When BeZnGe2Sb4 (space group I-42m) (temperature: 300, mass of: Sb, mass: 74.9) is calculated with Boltzmann equation in the hybrid HSE06, with Sb's mass set to 74.9, the mean width of the phonons, as a share of their frequency, at 300 K by the Boltzmann equation in HSE06, with one element's mass changed is 0.50 %, the share of the lattice thermal conductivity that is tunnelling between modes at 300 K by the Boltzmann equation in HSE06, with one element's mass changed is 0.00 %, the share of the heat-carrying phonons' scattering that is by four-phonon collisions at 300 K by the Boltzmann equation in HSE06, with one element's mass changed is 10.0 % and the free path beyond which half of the heat is carried at 300 K by the Boltzmann equation in HSE06, with one element's mass changed is 343.1 nm.